At the PBE+D3 level, a freestanding sheet of SnCuO2 [P4mm, #99] (3L) shows a cleaving energy of 0.47 J/m^2.
According to r²SCAN+rVV10, Co2Ba2As2Cl [I4/mmm, #139] has a density ρ of 6.04 g/cm³, an energy above the convex hull of competing phases of 109 meV atom⁻¹, a crystal binding energy relative to isolated atoms of 4.27 eV/atom and a DOS at EF of 0.72 per eV per atom.
At the r2SCAN meta-GGA level, cubic TaKO3 shows a density ρ of 7.01 g/cm³, an energy above the convex hull of competing phases of -86 meV atom⁻¹ and a crystal binding energy relative to isolated atoms of 6.39 eV/atom. In the lab, it shows a density of 7.022 g/cm³ (cubic perovskite, calculated from crystal structure).
At the DD-r²SCANH with spin-orbit coupling level, Cs2GeSe4 [C2/m, #12] shows a calculated E_gap of 3.34 eV.
According to r2SCAN meta-GGA, ZnFeV4B4 [P4/m, #83] has a cell volume per atom of 9.6 A^3/atom.
According to r2SCAN meta-GGA, chalcopyrite ZnGeAs2 [I-42d] has a m*e along the lightest axis of 0.05 m_e, an effective electron mass mn* in the direction of largest mass of 0.05 m_e, an electron effective mass for density of states calculations of 0.05 m_e, an interband spacing to the next-higher band at the electron band edge of 0.89 eV, a smallest vertical gap to the next band up among states near the conduction band edge of 0.81 eV and a lowest hole effective mass in any crystal direction of 0.27 m_e. In the lab, ZnGeAs2 (I-42d) shows a hole mass of 0.4 m_e (chalcopyrite).
According to HSE06+D3, ZrSe3 [P21/m, #11] has a calculated E_gap of 0.68 eV. Measurements on ZrSe3 (P21/m) find an optical gap of 1.2 eV (ZrSe3 type, optical absorption).
According to PBEsol+DMFT at 600 K with a fixed double counting, Mn2ZnSe4 [Fd-3m, #227] (double counting: fixed, kelvin: 600) has a magnetic-ion character at the poorer band edge in DMFT, set to 0 if gapless or if a wide band determines the gap of 0.0 %.
At the a learned potential, Reuss's bound at 300 K, on a structure that the potential relaxed and DFT didn't level, Zn2Li9P2F7 [P4/nmm, #129] shows a KR (300 K, MLIP) of 57.9 GPa.
At the DFT (PBEsol) level, Ti5MoCuGe [Pmm2] shows a density ρ of 6.52 g/cm³ and a DOS at EF of 1.06 per eV per atom.
According to r²SCAN+rVV10, LaFeN2 [I-42d] has a density ρ of 6.56 g/cm³, an energy above the convex hull of competing phases of 238 meV atom⁻¹ and a crystal binding energy relative to isolated atoms of 5.51 eV/atom.
According to r2SCAN meta-GGA, CaZnAsH [R-3m] has a density ρ of 4.24 g/cm³ and a crystal binding energy relative to isolated atoms of 3.00 eV/atom.